Compound  Symmetry  Method  Result
RbCuFe2Cl8  C2/m  r2SCAN+U+rVV10  me* along b 2.2 m0
K2AcNpTe4  P2/m  r2SCAN+rVV10  me* along b 0.58 m0; conduction-band effective mass at 5° from [101] 0.60 m0; conduction-band effective mass at 3° from [10−1] 1.9 m0
tetragonal Pr2MoO6  I41/acd  DFT (r2SCAN)  me* in the ab plane 2.8 m0
Li6MoN4  P42/nmc  DFT (r2SCAN)  me* in the ab plane 1.8 m0; electron effective mass along the c axis 2.9 m0
C8H16Ba2O14  P-1  r2SCAN+rVV10  me* (3° from [001]) 3.9 m0
Ba3CdPu2O9  P-3m1  DFT (r2SCAN)  me* in the ab plane 22 m0
Zn2PCl  I-42d  DFT (r2SCAN)  me* in the ab plane 0.22 m0; electron effective mass along the c axis 0.24 m0
Ba2HfS4  P21/m  r2SCAN+rVV10  electron effective mass perpendicular to the ab plane 0.50 m0; effective electron mass in the a direction 0.89 m0; me* along b 0.94 m0
YbBrCl2  C2/m  r2SCAN+rVV10  conduction-band effective mass at 15° from [101] 8.2 m0; me* along b 23 m0; conduction-band effective mass at 11° from [10−1] 41 m0
FePoBr6  P-1  r2SCAN+U+rVV10  conduction-band effective mass at 12° from [1−1−1] 0.45 m0; conduction-band effective mass at 13° from [1−11] 2.5 m0; conduction-band effective mass at 4° from [110] 8.8 m0
BaAl2Ge2O8  C2/c  DFT (r2SCAN)  conduction-band effective mass at 6° from [101] 0.45 m0; conduction-band effective mass normal to that direction 0.46 m0
Cs4La3BiS8  R-3m  r2SCAN+rVV10  me* in the ab plane 0.65 m0; electron effective mass along the c axis 0.66 m0
C10H18Al2N2O12  C2  r2SCAN+rVV10  effective mass of conduction electrons along a direction inclined 14° to the reciprocal lattice vector a* 4.4 m0; me* along b 4.8 m0; me* (14° from [001]) 6.4 m0
SrO2  Pnma  DFT (r2SCAN)  electron effective mass along the c axis 0.35 m0; effective electron mass in the a direction 0.76 m0; me* along b 5.2 m0
CsK2ScF6  P21/c  DFT (r2SCAN)  me* at 3° from a 0.53 m0; electron effective mass along a direction 3° from the reciprocal axis c* 0.63 m0; me* along b 0.72 m0
Ca4GeS5  I4  DFT (r2SCAN)  me* in the ab plane 0.44 m0; electron effective mass along the c axis 0.54 m0
Sr3SnBr4F4  P4mm  DFT (r2SCAN)  me* in the ab plane 0.58 m0; electron effective mass along the c axis 4.2 m0
Tl2Ac2HfS6  C2/m  r2SCAN+rVV10  me* along b 0.52 m0; effective electron mass in the a direction 0.54 m0; electron effective mass perpendicular to the ab plane 1.0 m0
Rb2N2Se  C2/c  r2SCAN+rVV10  me* along b 1.4 m0; conduction-band effective mass at 8° from [101] 1.4 m0; conduction-band effective mass at 8° from [10−1] 1.9 m0
K2NpPu2S6  C2/m  r2SCAN+rVV10  effective electron mass in the a direction 4.1 m0; me* along b 5.2 m0
BaB2O4  R3c  DFT (r2SCAN)  me* in the ab plane 0.64 m0; electron effective mass along the c axis 0.38 m0
BaAuSbTe3  P21/m  r2SCAN+rVV10  me* along b 0.12 m0; effective mass of conduction electrons along a direction inclined 5° to the reciprocal lattice vector a* 0.44 m0; me* (5° from [001]) 2.8 m0
C8H10Mn3N8O10  P21/c  r2SCAN+rVV10  me* along b 7.8 m0; conduction-band effective mass at 23° from [101] 12 m0; conduction-band effective mass at 7° from [10−1] 26 m0
ordered W0.5Mo0.5S2  Cmm2  r2SCAN+rVV10  effective electron mass in the a direction 0.67 m0; electron effective mass along the c axis 0.73 m0; me* along b 0.78 m0
Hg3ZrSe2F6  P-3m1  DFT (r2SCAN)  me* in the ab plane 0.72 m0; electron effective mass along the c axis 0.67 m0
Ac2MgGeO6  P4/mmm  DFT (r2SCAN)  me* in the ab plane 0.49 m0; electron effective mass along the c axis 0.47 m0
C7H5ClN2O3  P21/c  r2SCAN+rVV10  me* along b 10 m0; me* (13° from [001]) 38 m0
BaSeO3  P21/c  DFT (r2SCAN)  effective mass of conduction electrons along a direction inclined 9° to the reciprocal lattice vector a* 0.51 m0; me* along b 1.8 m0; me* (9° from [001]) 3.1 m0
K2Zn5As4  Cmcm  DFT (r2SCAN)  effective electron mass in the a direction 0.14 m0; electron effective mass along the c axis 0.15 m0; me* along b 0.23 m0
Cs2AgCdF6  I4/mmm  DFT (r2SCAN)  me* in the ab plane 2.3 m0
CaGeWO6  P-31c  DFT (r2SCAN)  me* in the ab plane 0.67 m0
Bi3CuS5  C2/m  DFT (r2SCAN)  me* along b 0.18 m0; effective mass of conduction electrons along a direction inclined 16° to the reciprocal lattice vector a* 0.60 m0; me* (16° from [001]) 0.92 m0